Calculated properties

CoCl2·2H2O [C2/m] by r²SCAN+U+rVV10 => density 2.59 g/cm³; vs experimental value: density 2.477 g/cm³ (monoclinic)
Rb2SeCl4I2 [I4/mmm] by DFT-r2SCAN => density 3.552 g/cm³, mean distance to the nearest neighbour 2.803 Å, lattice constant a 7.673 Å, lattice constant c 10.25 Å, mean distance from I to its nearest neighbour 2.805 Å